formula  space group  case  theory  remark  result  expt.
HfNiGe2  P4/nmm  -  r2SCAN meta-GGA  -  lowest optical phonon at the zone centre (negative if imaginary) 88.74 cm⁻¹  -
Fr2NaGaCl5F  I4mm, #107  strained +5.4% in shear between [110] and [001]  r²SCAN+D3(BJ)-ATM  -  lowest optical phonon at the zone centre (negative if imaginary) 25.72 cm⁻¹; mean electronic relative permittivity 2.862; long-wavelength refractive index (mean over directions) 1.692  -
rutile HfO2  P42/mnm  -  DFT (PBEsol)  -  lowest optical phonon at the zone centre (negative if imaginary) 96.41 cm⁻¹; mean electronic relative permittivity 4.723; long-wavelength refractive index (mean over directions) 2.173; birefringence (extraordinary less ordinary index) 0.134  HfO2 (phase not stated): electronic permittivity 4 (refractive index squared), refractive index 1.95 (infrared)
KNaYScTe4  P2/m, #10  -  DFT (PBEsol)  -  lowest optical phonon at the zone centre (negative if imaginary) 49.71 cm⁻¹  -
Fe2C  I4/mcm, #140  -  SevenNet-l3i5 (machine-learned potential)  -  lowest optical phonon at the zone centre (negative if imaginary) 39.41 cm⁻¹  -
Mg2Cd3S3Se2  R3m, #160  (0001)-plane biaxial strain: +3%, cell clamped out of plane  HSE06 hybrid DFT  -  lowest optical phonon at the zone centre (negative if imaginary) 31.52 cm⁻¹  -
BiGaF6  R-3  +1% biaxial strain in the (11-20) plane, other dimensions held  r2SCAN meta-GGA  doubtful: it relaxed to a cell whose proportions differ from the given one's by over 8%  lowest optical phonon at the zone centre (negative if imaginary) 110.7 cm⁻¹  -
CoSnO2  P63/mmc, #194  -  r2SCAN meta-GGA  -  lowest optical phonon at the zone centre (negative if imaginary) 38.23 cm⁻¹  -